Calculated properties

defect chalcopyrite HgAl2S4 was studied in a calculation of effective masses (r2SCAN on HSE06's structure, without spin-orbit coupling), where its distance from the holes' edge to the other spin's equals 0.00 eV.